DFT results

| Crystal | Space group | Functional | Formation energy [eV per atom] |
|---|---|---|---|
| Na<sub>2</sub>CuP | Cmcm | DFT-r2SCAN | -0.5 |